Computed values

La2TaN3 [C2/c] was studied in r2SCAN meta-GGA, where its calculated band gap with spin-orbit coupling equals 0.00 eV.
Within HSE06 hybrid DFT, Al2S3 [I41/amd] is found to have a calculated band gap with spin-orbit coupling of 2.59 eV. Measurements on Al2S3 (α, P61) find a band gap of 4.1 eV (300 K).